Calculated properties

crystal; symmetry; functional; result
Ni3Zn2In; P4/mmm, tetragonal; r²SCAN; "conventional cell volume 76.50 Å³; number of formula units Z 1"
Cd4ZnSeTe4; R3m, rhombohedral; Stillinger-Weber (force field); "unit cell volume (hexagonal axes) 944.2 Å³; number of atoms in the cell 30"
Ge2NbZrO6; P4/mmm; SevenNet-0 (machine-learned potential); "cell volume 139.2 Å³; number of formula units Z 1"
SmCsSe2; R-3m, rhombohedral; GGA-PBEsol; unit-cell volume (hexagonal axes, 12 atoms) 396.5 Å³
ZnCN2; Cmc2_1, orthorhombic; r²SCAN+rVV10; unit cell volume (16 atoms) 205.4 Å³
ZrCoCuSi2; I-4m2, tetragonal; r²SCAN; unit cell volume (10 atoms) 138.2 Å³
Au3In3Sn; R-3; GGA-PBEsol; "unit cell volume (hexagonal axes) 988.0 Å³; number of atoms in the cell 42; volume per atom 23.52 Å³"
rock-salt NbC; Fm-3m; PET-OMAD-S (machine-learned potential); "unit cell volume (Z = 4) 88.24 Å³; volume per atom 11.03 Å³"